| formula | symmetry | method | splitting of the top two valence bands [eV] |
|---|---|---|---|
| barium germanate (BaGeO3) | P-62m, no. 189 | r2SCAN | 0.00 |